Simulation summary

Formula	Symmetry	System	Method	Ruthenium isomer shift referenced to metallic ruthenium [mm/s]	Nuclear quadrupole coupling constant of ruthenium [mm/s]
La5Ru	C2/m	recoil-free γ-ray resonance absorption by ruthenium-99	r²SCAN	-0.04	-1.25